Computed values

When Ca2HfO4 (010) [Pbam] (terminated by O over Ca) is calculated with r2SCAN, the energy of the lowest unoccupied surface state below the CBM is 0.56 eV and the mean of the two principal surface stresses (tension positive) is -1.1 N/m.
We ran r2SCAN+rVV10 on SrMg2As2(0001)/K2HgO2(001) and found that its ideal work of separation is 0.59 J m⁻², its shortest distance across the interface is 2.06 angstrom and its interfacial dipole energy is 3.20 eV.
We ran MS0 on Fe6Mn2Co [R-3] (remark: doubtful: it includes the strain energy of another functional's geometry) and found that its Fe2Co–Fe2Mn mixing energy (P-3m1 endmembers as reference) is 6.367 meV atom⁻¹.
We ran HSE06 + SOC on electron transport in barium digermanate [Cmce] and found that its Seebeck coefficient α for a doping density of 1e+18/cm³ at 900 K is -496 uV/K, its Seebeck coefficient α for a doping density of 1e+19/cm³ at 900 K is -301 uV/K and its Seebeck coefficient α for a doping density of 1e+20/cm³ at 900 K is -125 uV/K.
We ran r2SCAN+U on Cu2NiGeO4 [P2/m] and found that its rms displacement of Ge along the a axis at 298 K is 0.057 angstrom, its rms displacement of Ge along the b axis at 298 K is 0.056 angstrom, its 298 K rms displacement ⟨u_c²⟩^(1/2) of germanium atoms is 0.061 angstrom, its rms displacement of O along the a axis at 298 K is 0.070 angstrom, its rms displacement of O along the b axis at 298 K is 0.071 angstrom and its 298 K rms displacement ⟨u_c²⟩^(1/2) of oxygen atoms is 0.065 angstrom.
We ran r2SCAN on Fe5Ge7 [I4mm] (remark: doubtful) and found that its magnetic moment is 0.58 Bohr magnetons per atom.
We ran r2SCAN+rVV10 on P-4m2 Si3Ge(112) [diamond structure (110)] on F-43m CuCl(110) and found that its work of separation W_sep is 1.25 J m⁻² and its minimum film–substrate interatomic distance is 2.20 angstrom.
When FrMnP [P4/nmm] is calculated with r2SCAN, the magnetic ordering temperature in the mean-field approximation is 1130 K, the Curie–Weiss θ is -2280 K, the bandwidth of the spin-wave dispersion is 132 meV and the magnon velocity (minimum) is 10 km/s.